Calculated properties

formula  symmetry  theory  real part of the dielectric function at 633 nm  absorptive part ε_2 of the complex permittivity for 633 nm light
Nb5As3  Pnma, No. 62  DFT (r2SCAN)  0.33  22
CaAu6Sn2  P4/mmm  DFT (r2SCAN)  -1.7  24
Sn4Ir4Ca3  I-43m, No. 217  DFT (r2SCAN)  4.8  11
Sn2Ag2Mg2Ca  R-3m, No. 166  DFT (r2SCAN)  8.7  21
rocksalt TiC  -  DFT (r2SCAN)  6.2  18
In2ZnIrBa  P4/mmm, No. 123  DFT (r2SCAN)  11  17
ordered Ta0.5Nb1.5Ni  Fmm2, No. 42  DFT (r2SCAN)  -6.0  27
AlNi4U  F-43m, No. 216  DFT (r2SCAN)  3.2  23